First-principles data

GaAl2N3 (Cc, #9), at 300 kelvin | DFT (r2SCAN) | frequency ω at which the normalized cumulative κ_L of 100 nm grains reaches 50% 156 cm⁻¹ | frequency ω at which the normalized cumulative κ_L of 100 nm grains reaches 90% 363 cm⁻¹
CuCoPtS4 (Imma, #74), at 300 kelvin | DFT (r2SCAN) | frequency ω at which the normalized cumulative κ_L of 100 nm grains reaches 50% 79 cm⁻¹ | frequency ω at which the normalized cumulative κ_L of 100 nm grains reaches 90% 191 cm⁻¹
InMoO4 (C2/c, #15), at 600 kelvin | r2SCAN+U | frequency ω at which the normalized cumulative κ_L of 100 nm grains reaches 50% 88 cm⁻¹ | frequency ω at which the normalized cumulative κ_L of 100 nm grains reaches 90% 444 cm⁻¹
norbergite (Mg3SiO4F2), at 600 kelvin | DFT (r2SCAN) | frequency ω at which the normalized cumulative κ_L of 100 nm grains reaches 50% 109 cm⁻¹ | frequency ω at which the normalized cumulative κ_L of 100 nm grains reaches 90% 276 cm⁻¹
CrTiWO6 (P4_2nm, #102), at 600 kelvin | r2SCAN+U | frequency ω at which the normalized cumulative κ_L of 100 nm grains reaches 50% 97 cm⁻¹ | frequency ω at which the normalized cumulative κ_L of 100 nm grains reaches 90% 279 cm⁻¹
YAcO2Se (P4mm, #99), at 300 kelvin | DFT (r2SCAN) | frequency ω at which the normalized cumulative κ_L of 100 nm grains reaches 50% 66 cm⁻¹ | frequency ω at which the normalized cumulative κ_L of 100 nm grains reaches 90% 221 cm⁻¹
HfSi2O6 (C2/c, #15), at 300 kelvin | DFT (r2SCAN) | frequency ω at which the normalized cumulative κ_L of 100 nm grains reaches 50% 95 cm⁻¹ | frequency ω at which the normalized cumulative κ_L of 100 nm grains reaches 90% 318 cm⁻¹
kyawthuite (BiSbO4), at 300 kelvin | DFT (r2SCAN) | frequency ω at which the normalized cumulative κ_L of 100 nm grains reaches 50% 72 cm⁻¹ | frequency ω at which the normalized cumulative κ_L of 100 nm grains reaches 90% 382 cm⁻¹
Zn3Al2SeS5 (R3, #146), at 300 kelvin | DFT (r2SCAN) | frequency ω at which the normalized cumulative κ_L of 100 nm grains reaches 50% 57 cm⁻¹ | frequency ω at which the normalized cumulative κ_L of 100 nm grains reaches 90% 127 cm⁻¹
MnMo2O8 (P-1), at 300 K | r2SCAN+U+rVV10 | frequency ω at which the normalized cumulative κ_L of 100 nm grains reaches 50% 75 cm⁻¹ | frequency ω at which the normalized cumulative κ_L of 100 nm grains reaches 90% 274 cm⁻¹
YZnPO (R-3m), at 300 K | DFT (r2SCAN) | frequency ω at which the normalized cumulative κ_L of 100 nm grains reaches 50% 87 cm⁻¹ | frequency ω at which the normalized cumulative κ_L of 100 nm grains reaches 90% 158 cm⁻¹
MnCrO3 (P-1), at 300 K | r2SCAN+U | frequency ω at which the normalized cumulative κ_L of 100 nm grains reaches 50% 136 cm⁻¹ | frequency ω at which the normalized cumulative κ_L of 100 nm grains reaches 90% 292 cm⁻¹
CaMn8S16 (P-3m1, #164), at 300 kelvin | r2SCAN+rVV10 | frequency ω at which the normalized cumulative κ_L of 100 nm grains reaches 50% 84 cm⁻¹ | frequency ω at which the normalized cumulative κ_L of 100 nm grains reaches 90% 177 cm⁻¹
YScS3 (Pnma, #62), at 300 kelvin | DFT (r2SCAN) | frequency ω at which the normalized cumulative κ_L of 100 nm grains reaches 50% 85 cm⁻¹ | frequency ω at which the normalized cumulative κ_L of 100 nm grains reaches 90% 230 cm⁻¹
In2GeSe (I-42d, #122), at 300 kelvin | r2SCAN+rVV10 | frequency ω at which the normalized cumulative κ_L of 100 nm grains reaches 50% 45 cm⁻¹ | frequency ω at which the normalized cumulative κ_L of 100 nm grains reaches 90% 100 cm⁻¹
Ta3Ge (P42/n), at 600 K | DFT (r2SCAN) | frequency ω at which the normalized cumulative κ_L of 100 nm grains reaches 50% 58 cm⁻¹ | frequency ω at which the normalized cumulative κ_L of 100 nm grains reaches 90% 110 cm⁻¹
ZnIn2Se2S2 (P1, #1), at 300 kelvin | r2SCAN+rVV10 | frequency ω at which the normalized cumulative κ_L of 100 nm grains reaches 50% 43 cm⁻¹ | frequency ω at which the normalized cumulative κ_L of 100 nm grains reaches 90% 75 cm⁻¹
DyFeO3 orthoferrite, at 600 kelvin | r2SCAN+U | frequency ω at which the normalized cumulative κ_L of 100 nm grains reaches 50% 68 cm⁻¹ | frequency ω at which the normalized cumulative κ_L of 100 nm grains reaches 90% 335 cm⁻¹
LaAgMgTe3 (P2_1/m, #11), at 300 kelvin | r2SCAN+rVV10 | frequency ω at which the normalized cumulative κ_L of 100 nm grains reaches 50% 37 cm⁻¹ | frequency ω at which the normalized cumulative κ_L of 100 nm grains reaches 90% 106 cm⁻¹
CaBiO3 (R3), at 600 K | DFT (r2SCAN) | frequency ω at which the normalized cumulative κ_L of 100 nm grains reaches 50% 48 cm⁻¹ | frequency ω at which the normalized cumulative κ_L of 100 nm grains reaches 90% 182 cm⁻¹
BaSr2S3 (Immm, #71), at 300 kelvin | r2SCAN+rVV10 | frequency ω at which the normalized cumulative κ_L of 100 nm grains reaches 50% 73 cm⁻¹ | frequency ω at which the normalized cumulative κ_L of 100 nm grains reaches 90% 136 cm⁻¹
ZnS (P3m1, #156), at 600 kelvin | DFT (r2SCAN) | frequency ω at which the normalized cumulative κ_L of 100 nm grains reaches 50% 68 cm⁻¹ | frequency ω at which the normalized cumulative κ_L of 100 nm grains reaches 90% 138 cm⁻¹
Pb2CdO2Cl2 (C2/m, #12), at 300 kelvin | r2SCAN+rVV10 | frequency ω at which the normalized cumulative κ_L of 100 nm grains reaches 50% 42 cm⁻¹ | frequency ω at which the normalized cumulative κ_L of 100 nm grains reaches 90% 297 cm⁻¹
Li2MgGeO4 (Pmn2_1, #31), at 600 kelvin | DFT (r2SCAN) | frequency ω at which the normalized cumulative κ_L of 100 nm grains reaches 50% 112 cm⁻¹ | frequency ω at which the normalized cumulative κ_L of 100 nm grains reaches 90% 313 cm⁻¹
Ba2Ta15O32 (R-3, #148), at 300 kelvin | DFT (r2SCAN) | frequency ω at which the normalized cumulative κ_L of 100 nm grains reaches 50% 49 cm⁻¹ | frequency ω at which the normalized cumulative κ_L of 100 nm grains reaches 90% 180 cm⁻¹
Tb2SiO4Se (Pbcm), at 600 K | DFT (r2SCAN) | frequency ω at which the normalized cumulative κ_L of 100 nm grains reaches 50% 70 cm⁻¹ | frequency ω at which the normalized cumulative κ_L of 100 nm grains reaches 90% 372 cm⁻¹
KTlO2 (R-3m, #166), at 300 kelvin | DFT (r2SCAN) | frequency ω at which the normalized cumulative κ_L of 100 nm grains reaches 50% 81 cm⁻¹ | frequency ω at which the normalized cumulative κ_L of 100 nm grains reaches 90% 184 cm⁻¹
BaAl4As2O12 (I4/m, #87), at 600 kelvin | DFT (r2SCAN) | frequency ω at which the normalized cumulative κ_L of 100 nm grains reaches 50% 131 cm⁻¹ | frequency ω at which the normalized cumulative κ_L of 100 nm grains reaches 90% 368 cm⁻¹
RbAu3S2 (P-3m1, #164), at 300 kelvin | r2SCAN+rVV10 | frequency ω at which the normalized cumulative κ_L of 100 nm grains reaches 50% 24 cm⁻¹ | frequency ω at which the normalized cumulative κ_L of 100 nm grains reaches 90% 69 cm⁻¹
InPO4·2H2O (P2_1/c, #14), at 300 kelvin | DFT (r2SCAN) | frequency ω at which the normalized cumulative κ_L of 100 nm grains reaches 50% 58 cm⁻¹ | frequency ω at which the normalized cumulative κ_L of 100 nm grains reaches 90% 116 cm⁻¹
double perovskite Sr2MnUO6, at 300 kelvin | r2SCAN+U | frequency ω at which the normalized cumulative κ_L of 100 nm grains reaches 50% 60 cm⁻¹ | frequency ω at which the normalized cumulative κ_L of 100 nm grains reaches 90% 449 cm⁻¹
Ca2MnTa2O8 (C2/c), at 300 K | r2SCAN+U | frequency ω at which the normalized cumulative κ_L of 100 nm grains reaches 50% 70 cm⁻¹ | frequency ω at which the normalized cumulative κ_L of 100 nm grains reaches 90% 464 cm⁻¹